First-principles data

formula & symmetry & functional & remark & result \\
\hline
non-crystalline hafnium aluminum zirconium oxide (Hf0.53Al0.25Zr0.22O1.875) & - & DFT-r2SCAN & a learned potential made the glass & low-frequency dielectric constant 17.7 \\
Li2MgSn6B16N16Se14 & P3 & r2SCAN+rVV10 & - & magnetization M 0.00 μB/atom \\